Computed values

[PBEsol] half-Heusler ScPtSb in F-43m: conventional cell volume = 251.6 Å³, number of atoms in the cell = 12
[r2SCAN+rVV10] Na6AgBr8 in Fm-3m: volume of the conventional unit cell (Z = 4) = 1600 Å³
[r2SCAN] omega-Ti: volume of the conventional unit cell (3 atoms) = 51.04 Å³
[r2SCAN] rhombohedral Sb in R-3m: unit-cell volume (hexagonal axes) = 190.4 Å³, number of atoms in the cell = 6